We ran PBEsol on BaCaAs in I4/mmm and found that its bulk resistivity at room temperature is 54.6 uOhm cm.